First-principles data

hybrid DFT (HSE06) gives Rb3CaF6 [P-1] a calculated band gap of 2.49 eV.